DFT results

α-Hf, under 1 GPa pressure by r2SCAN meta-GGA => basal-plane ρλ 15.18 10⁻¹⁶ Ω m², bulk resistivity × MFP, c direction 12.12 10⁻¹⁶ Ω m²
Hf₂RuAu₂ (No. 139) by r2SCAN meta-GGA => mean atomic volume 17.9 Å^3/atom
MgAgP (F-43m) by PET-OMAD-S (machine-learned potential) => E_form -0.18 eV atom⁻¹
TiSi₂C₃ (No. 156), -1.5% biaxial strain parallel to (0001) by DFT (PBEsol) => lattice parameter along the a axis 3.096 Å, length of lattice vector c 7.914 Å, density ρ 3.540 g/cm3, nearest-neighbor distance averaged over all atoms 1.900 Å, shortest bond length from Ti to its first coordination sphere 1.971 Å, largest Ti–ligand distance in the first coordination shell 2.072 Å